rhombohedral ordered Mg0.25Cd0.75Se in R3m | vdW-DF-C09 | cell volume (hexagonal axes) 673.6 Å³ | number of atoms in the cell 24
trigonal Ba1 Ca1 Cu2 P2 in P-3m1 | PET-OMat-S (machine-learned potential) | cell volume 125.9 Å³ | number of formula units Z 1
Mn2As in P4/nmm | r²SCAN (remark: doubtful) | cell volume (6 atoms) 93.94 Å³
monoclinic Au1 Cs2 Cu1 Se2 in C2/m | PET-OMAD-S (machine-learned potential) | cell volume 438.9 Å³ | number of atoms in the cell 12
tetragonal Fe2 Pd1 Ru1 in P4/mmm | MACE-MPA-0 (machine-learned potential) (remark: not the ground state) | cell volume 54.00 Å³ | number of atoms in the cell 4 | volume per atom 13.50 Å³
tetragonal ordered Cd0.25Zn0.75Te in P-4m2 | Stillinger-Weber (force field) | cell volume 237.7 Å³ | number of atoms in the cell 8
Sc2Hf2O7 in C2/m | r2SCAN+D3(BJ)-ATM | cell volume (Z = 2) 316.4 Å³ | volume per atom 14.38 Å³
NiAs-type VP in P63/mmc | SevenNet-0 (machine-learned potential) | cell volume (Z = 2) 53.56 Å³ | volume per atom 13.39 Å³
monoclinic Au1 Cu2 Mn3 Sn2 in Pm | GGA-PBE | cell volume 126.6 Å³ | number of formula units Z 1
A15 V3Ga in Pm-3n | HSE06 | cell volume 106.3 Å³ | number of atoms in the cell 8
trigonal B12 Ce1 H12 in P31c | r²SCAN | cell volume (50 atoms) 487.0 Å³ | volume per atom 9.740 Å³
trigonal As1 O8 P1 Tl6 in P3 | GGA-PBEsol | cell volume 324.0 Å³ | number of formula units Z 1